Simulation summary

NiCaCN, (100)-cut slab, roughly 9 angstroms thick, using the ordered phase's crystallographic axes, outermost calcium atoms replaced by lead by PBEsol (remark: doubtful) => near-Fermi-level density of states (DOS, window half-width ≈ 0.2 eV) 0.300 states/eV per atom